ordered Zn0.2Mg0.8Se0.4Te0.6 in No. 12 by r2SCAN meta-GGA → unit cell volume (20 atoms) 482.3 Å³
SrNd2B15H2 in No. 123 by r2SCAN meta-GGA → cell volume V (Z = 4) 821.6 Å³, volume per atom 10.27 Å³
Ag3NbS2Se2 in No. 35 by HSE06 hybrid DFT → volume of the conventional unit cell (16 atoms) 473.9 Å³
Hf2SeS3 in No. 164 by rev-vdW-DF2 → unit-cell volume 274.4 Å³, number of formula units Z 2
Ru4AlSi3 in P4/mmm by r2SCAN meta-GGA → cell volume (8 atoms) 100.2 Å³
Ti4S5Te3 in No. 156 by DFT-LDA → conventional cell volume 247.9 Å³, number of formula units Z 1, volume per atom 20.66 Å³
Ta3InB in No. 221 by optB88-vdW → unit cell volume (Z = 1) 85.20 Å³, volume per atom 17.04 Å³
pyrochlore-type La2Zr2O7 by r2SCAN meta-GGA → volume of the conventional unit cell (88 atoms) 1265 Å³, volume per atom 14.37 Å³
SrGe2Te3 in No. 164 by HSE06 hybrid DFT → cell volume 181.0 Å³, number of formula units Z 1
ordered BiI0.5Cl0.5 in No. 12 by r2SCAN+D3 → unit cell volume (16 atoms) 588.5 Å³, volume per atom 36.78 Å³
Ba2SmInTe5 in No. 36 by vdW-DF-cx → unit cell volume (36 atoms) 1278 Å³
Na4KI5 in No. 71 by DFT (PBEsol) → cell volume V 698.0 Å³, number of formula units Z 2
Ba3Mg2Cd4Zn6 in No. 139 by r2SCAN meta-GGA → volume of the unit cell 760.2 Å³, number of formula units Z 2
Hf2SnSiO8 in I-4m2 by DFT-LDA → unit-cell volume 278.6 Å³, number of atoms in the cell 24
Sr7Ag8Cr(AsO4)8 in No. 1 by HSE06 hybrid DFT → unit cell volume (Z = 1) 842.2 Å³, volume per atom 15.04 Å³
Ba2NiIrO6 in No. 12 by DFT (PBE) → unit cell volume 550.0 Å³, number of atoms in the cell 40